C10H8AgCuN5O8 [P-1, no. 2] by r²SCAN+rVV10 => avg. Bader charge (Ag) 0.68 e, avg. Bader charge (Cu) 1.23 e, avg. Bader charge (C) 0.81 e, avg. Bader charge (O) -0.99 e, avg. Bader charge (N) -0.85 e, avg. Bader charge (H) 0.28 e
ScGaZnO4 [R3m, no. 160], (0001) plane strained biaxially by +1.5% by HSE06+BSE => binding energy of the lowest zero-momentum exciton 0.435 eV, E_opt (first bright exciton) 3.813 eV, refractive index at 589 nm including excitonic effects 2.023
CaZn2O3 [I-4m2] by GGA-PBEsol (remark: without LO-TO splitting) => highest phonon wavenumber at q = 0 (without LO–TO splitting) 513 cm^-1
rock-salt tin arsenide by r2SCAN meta-GGA => lattice vibrational free energy at 50 K 19 meV per atom, lattice vibrational free energy at 100 K 13 meV per atom, lattice vibrational free energy at 200 K -13 meV per atom, lattice vibrational free energy at 298 K -52 meV per atom, lattice vibrational free energy at 600 K -214 meV per atom, lattice vibrational free energy at 1000 K -490 meV per atom
MgSc2F8 [C2/m, no. 12] by r2SCAN meta-GGA => avg. Bader charge (Mg) 1.80 e, avg. Bader charge (Sc) 2.27 e, avg. Bader charge (F) -0.79 e
NiPdAuIn [Pmmm, no. 47] by r2SCAN meta-GGA => mean imaginary part of the interband dielectric function from 800 to 2500 nm 53
monoclinic BiVO4 (11-1) on top of 2H-AgAlO2 (11-20), lattice match 2 by r²SCAN+rVV10 with HSE06 band edges => valence band discontinuity ΔE_v (positive if higher in BiVO4) -0.645 eV, conduction band discontinuity ΔE_c (positive if higher in BiVO4) -0.382 eV
Ca5Mg4In4 [I4/m, no. 87] by r2SCAN meta-GGA => elastic constant C11 43.2 GPa, elastic constant C12 30.2 GPa, elastic constant C13 32.4 GPa, elastic constant C33 46.6 GPa, elastic constant C44 27.4 GPa, elastic constant C66 22.2 GPa
PrCuGe2 [Cmcm] by r2SCAN meta-GGA => unscreened Drude plasma frequency ħω_p 3.62 eV, lowest of the three principal unscreened plasma energies 2.75 eV, lowest plasmon energy 15.01 eV, LSPR quality factor −ε′/ε″ (λ = 633 nm) 0.16, solar absorptivity of the opaque material 40 %, fraction of daylight transmitted by a 10-nm-thick film 22 %
EuDy2S4 [Pnma] by r2SCAN meta-GGA => root-mean-square displacement of Eu along one axis at 298 K 0.101 Å, root-mean-square displacement of Dy along one axis at 298 K 0.086 Å, root-mean-square displacement of S along one axis at 298 K 0.092 Å
Ba4Nd4Zn3PtO15 [P63mc, no. 186] by r²SCAN+rVV10 => shear modulus μ 61 GPa, Young modulus 156 GPa
SrAuScTe3 [Cmcm] by r²SCAN+rVV10 => effective mass of electrons along the crystallographic a axis 0.36 m_e, electron m* (∥ b) 2.6 m_e, electron effective mass along c 3.1 m_e
LaBiAl2O6 [Imm2, no. 44] by r2SCAN meta-GGA => average electron effective mass 0.41 m_e
Cu2HgSnTe3Se [Cm, no. 8] by GGA-PBEsol => highest Gamma-point phonon wavenumber of the calculated cell 201.0 cm^-1, E_mix (ref. Cu2HgSnTe4 and Cu2HgSnSe4, both I-42m) 6.607 meV per atom
Ga4PAs2Sb [Pmm2, no. 25] by GFN1-xTB (tight binding) => lowest optical phonon frequency at Γ (imaginary shown as negative) 38.24 cm^-1
CdZnTe2 [I-42d] by r2SCAN meta-GGA => powder SHG coefficient 51.9 pm/V, maximum SHG coefficient d for parallel pump and harmonic polarizations 71.0 pm/V, nonlinear optical Miller delta δ_M 0.172 pm/V